{"compound": "SrZrP2O8", "space_group": "No. 2", "system": "Zr(Sr) defect", "method": "r²SCAN with HSE06 band edges", "remark": "further charges may be stable", "E(+/2+) - E_VBM [eV]": 4.19, "E_CBM - E(+/2+) [eV]": 1.91, "E(0/+) - E_VBM [eV]": 5.36}
{"compound": "Cu6OF11", "space_group": "No. 1", "method": "r²SCAN", "local magnetic moment on O [Bohr magnetons]": 0.33}
{"compound": "AlLiAs2O7", "space_group": "No. 5", "system": "at 300 K", "method": "r²SCAN", "wavenumber below which vibrational modes carry 50% of the heat current [cm⁻¹]": 78, "wavenumber below which vibrational modes carry 90% of the heat current [cm⁻¹]": 243}
{"compound": "Ca2CdSeO6", "space_group": "Fm-3m", "method": "HSE06", "theoretical Eg (direct) [eV]": 2.648}